Computed values

- TlAg2NiF8 (No. 10): r2SCAN+U net moment per formula unit 0.00 μB
- Mn3SnN (Cmcm): r2SCAN (remark: doubtful: it relaxed to a cell whose proportions differ from the given one's by over 8%; other calculations of this phase find no net moment) net moment per formula unit 10.49 μB
- Bi2RuFeO6 (No. 12): PBEsol (remark: another spin order may be lower) net moment per formula unit 4.78 μB
- spinel Na2WO4: r2SCAN+rVV10 net moment per formula unit 0.00 μB
- Sr4CaMg4Co3(PO4)8 (No. 1): r2SCAN+U (remark: the magnetic order is undecided) net moment per formula unit 3.00 μB
- Mn3GaB (No. 221): r2SCAN net moment per formula unit 9.63 μB
- Ti3NbPd12 (No. 123): r2SCAN net moment per formula unit 0.00 μB
- Hf5Al2C3 (No. 166): r2SCAN net moment per formula unit 0.00 μB
- BiTe (No. 160): r2SCAN+rVV10 net moment per formula unit 0.00 μB
- Na2CoSn5 (No. 5): PBEsol net moment per formula unit 0.00 μB
- Sr7Pd (No. 87): r2SCAN net moment per formula unit 0.00 μB
- Hf2Zr5B4N4 (R3m): r2SCAN (remark: the magnetic order is undecided) net moment per formula unit 0.63 μB
- KFeO2 (No. 61): r2SCAN+U (remark: in its own antiferromagnetic order) net moment per formula unit 0.00 μB
- BaLaZnRuO6 (No. 1): r2SCAN net moment per formula unit 0.00 μB
- MgFeNi4O8 (No. 216): r2SCAN net moment per formula unit 0.00 μB
- Ca2Hf3O8 (Pm): r2SCAN net moment per formula unit 0.00 μB
- Tl2AuInS4 (No. 140): HSEsol net moment per formula unit 0.00 μB
- Sc2HgN (Cmcm): r2SCAN net moment per formula unit 0.00 μB
- InBi (No. 216): r2SCAN+rVV10 net moment per formula unit 0.00 μB
- InGaTeSe (P-6m2): r2SCAN+rVV10 net moment per formula unit 0.00 μB
- Nb3Sb4Te3 (No. 229): r2SCAN net moment per formula unit 0.00 μB
- HoAuPb (No. 216): LDA (remark: other calculations of this phase find no net moment) net moment per formula unit 3.88 μB
- wurtzite MgTe (No. 186): r2SCAN+rVV10 net moment per formula unit 0.00 μB
- LiHf4B6 (No. 187): r2SCAN (remark: the magnetic order is undecided) net moment per formula unit 0.58 μB
- YVO4 (No. 141): r2SCAN net moment per formula unit 0.00 μB
- Li3Ni2 (No. 166): PBEsol (remark: the magnetic order is undecided) net moment per formula unit 0.37 μB
- CuZrNS (No. 166): r2SCAN net moment per formula unit 0.00 μB
- Mg2Al2S5 (No. 164): r2SCAN net moment per formula unit 0.00 μB
- CrCl2 (No. 58): HSE06+D3 (remark: D3 may have made this false; in its own antiferromagnetic order) net moment per formula unit 0.00 μB
- CaYRh4 (No. 216): r2SCAN net moment per formula unit 0.00 μB
- Cu4Bi2O (No. 12): r2SCAN+rVV10 net moment per formula unit 0.00 μB
- K2Mg(CO3)2 (No. 166): HSE06 net moment per formula unit 0.00 μB